DFT results

* Ba2TaAs3 (space group Pnma): r²SCAN+rVV10 conventional cell volume (24 atoms) 752.9 Å³
* BiCsS₂ (space group R3m): DFT-PBEsol conventional cell volume (hexagonal axes) 355.7 Å³, number of atoms in the cell 12
* Cu2AgZn (space group P4mm): DFT (LDA) (remark: doubtful: it relaxed to a cell whose proportions differ from the given one's by over 8%) unit cell volume (Z = 1) 50.35 Å³
* chalcopyrite silver gallium telluride: PET-OMAD-S (machine-learned potential) cell volume (Z = 4) 480.1 Å³, volume per atom 30.00 Å³
* TmOCl (space group R-3m): r²SCAN+rVV10 conventional cell volume (hexagonal axes, 18 atoms) 328.1 Å³
* Zn₃Au₂Pt (space group P4/mmm): DFT (r2SCAN) unit-cell volume (6 atoms) 90.81 Å³
* AlAu₃ (space group P4/mmm): DFT (r2SCAN) volume of the conventional unit cell 67.25 Å³, number of formula units Z 1
* Ni₅BaP₃ (space group Cmcm): DFT (r2SCAN) unit cell volume 503.3 Å³, number of atoms in the cell 36
* In₂LaO₄I (space group P4/mmm): MACE-MPA-0 (machine-learned potential) unit-cell volume 144.3 Å³, number of formula units Z 1
* Al₂CuFe (space group P4/mmm): DFT (r2SCAN) unit-cell volume 49.52 Å³, number of atoms in the cell 4
* TiCoPd3Si10 (space group R3m): PET-OMat-S (machine-learned potential) unit-cell volume (hexagonal axes) 701.0 Å³, number of atoms in the cell 45
* Cu₄U₂As₅ (space group I4/mmm): SevenNet-l3i5 (machine-learned potential) unit cell volume (Z = 2) 386.5 Å³